Calculated properties

1. Gd$_3$GaO$_6$ (gadolinium gallium oxide) [Cmc2$_1$]: r2SCAN maximum longitudinal piezoelectric coefficient d$_{33}$ 2.5 pC/N, maximum longitudinal piezoelectric constant e$_{33}$ 0.25 C/m2, highest e$_{31}$,f of a substrate-clamped film 0.35 C/m2, hydrostatic piezoelectric strain constant 0.4 pC/N, minimum principal strain per unit electric field along the polar axis -1.2 pC/N, max. piezoelectric shear coefficient d$_{shear}$ 6.0 pC/N